Calculated properties

## Zr6AuZn5 in Immm, no. 71
DFT (r2SCAN) results
elastic tensor component C44: 61.5 GPa
elastic tensor component C55: 17.9 GPa
elastic tensor component C66: 60.4 GPa

## Nb2Ni3S8 in Pbam, no. 55
DFT (r2SCAN) results
elastic tensor component C11: 42.3 GPa
elastic tensor component C12: 14.6 GPa
elastic tensor component C13: 12.1 GPa
elastic tensor component C22: 69.0 GPa
elastic tensor component C23: 15.6 GPa
elastic tensor component C33: 179 GPa

## Sc3Ir2Pd in P4/mmm
DFT (r2SCAN) results
elastic tensor component C11: 258 GPa
elastic tensor component C12: 85.2 GPa
elastic tensor component C13: 125 GPa
elastic tensor component C33: 209 GPa
elastic tensor component C44: 69.4 GPa
elastic tensor component C66: 62.3 GPa

## K2Mg(SeO4)2·6H2O in P2_1/c, no. 14
DFT (r2SCAN) results
elastic tensor component C11: 35.8 GPa
elastic tensor component C12: 18.2 GPa
elastic tensor component C13: 21.1 GPa
elastic tensor component C22: 39.1 GPa
elastic tensor component C23: 14.7 GPa
elastic tensor component C33: 48.4 GPa

## CrNi2Ir in P4/mmm, no. 123
DFT (r2SCAN) results
elastic tensor component C11: 341 GPa
elastic tensor component C12: 157 GPa
elastic tensor component C13: 172 GPa
elastic tensor component C33: 335 GPa
elastic tensor component C44: 178 GPa
elastic tensor component C66: 134 GPa

## Sr4LaMn5O13 in Pm, no. 6
r2SCAN+U results
elastic tensor component C44: 92.3 GPa
elastic tensor component C55: 77.1 GPa
elastic tensor component C66: 86.8 GPa
elastic tensor component C15: 6.1 GPa
elastic tensor component C25: -7.2 GPa
elastic tensor component C35: -14.6 GPa

## C14H15NO3 in P2_1, no. 4
r2SCAN+rVV10 results
elastic tensor component C11: 15.9 GPa
elastic tensor component C12: 8.8 GPa
elastic tensor component C13: 9.4 GPa
elastic tensor component C22: 16.9 GPa
elastic tensor component C23: 9.7 GPa
elastic tensor component C33: 19.8 GPa

## CF4 in C2/c
r2SCAN+rVV10 results
elastic tensor component C46: -1.5 GPa

## LiSrAlF6 in P2_1/c, no. 14
DFT (r2SCAN) results
elastic tensor component C44: 32.6 GPa
elastic tensor component C55: 30.7 GPa
elastic tensor component C66: 32.8 GPa
elastic tensor component C15: -2.2 GPa
elastic tensor component C25: -3.0 GPa
elastic tensor component C35: 18.7 GPa

## Ba3SiI2 in Fddd, no. 70
r2SCAN+rVV10 results
elastic tensor component C11: 37.7 GPa
elastic tensor component C12: 8.2 GPa
elastic tensor component C13: 21.6 GPa
elastic tensor component C22: 50.2 GPa
elastic tensor component C23: 7.4 GPa
elastic tensor component C33: 39.8 GPa

## PrNi5 in P6/mmm, no. 191
DFT (r2SCAN) results
elastic tensor component C11: 230 GPa
elastic tensor component C12: 117 GPa
elastic tensor component C13: 98.2 GPa
elastic tensor component C33: 292 GPa
elastic tensor component C44: 71.4 GPa

## Ba3NSe in C2/c, no. 15
r2SCAN+rVV10 results
elastic tensor component C44: 9.3 GPa
elastic tensor component C55: 13.7 GPa
elastic tensor component C66: 13.1 GPa
elastic tensor component C15: -2.2 GPa
elastic tensor component C25: -1.3 GPa
elastic tensor component C35: -7.3 GPa